Computed values

Q: What does r2SCAN+rVV10 shifted to the HSE06 gap give for BTe (R$\bar{3}$m)?
A: The refractive index at 589 nm (across c) is 3.36 and the refractive index at 589 nm (along c) is 2.68.